Calculated properties

crystal & space group & method & result \\
\hline
Ta$_{2}$CrCo & P4/mmm & DFT (r2SCAN) & volume of the conventional unit cell (4 atoms) 57.11 Å³ \\
Mg4Ce2PtCu & Amm2 & PET-OMat-S (machine-learned potential) & volume of the conventional unit cell (16 atoms) 361.2 Å³ \\
diaspore (AlO(OH)) & - & PBE0 & volume of the conventional unit cell 117.6 Å³; number of atoms in the cell 16 \\
CsSrCl$_{3}$ & Cm & DFT-PBEsol & volume of the conventional unit cell (10 atoms) 356.1 Å³; volume per atom 35.61 Å³ \\